First-principles data

Ag1 K1 O1 (I4/mmm) | HSE06, with r²SCAN's spin-orbit correction | calculated photodiode band gap: 2.89 eV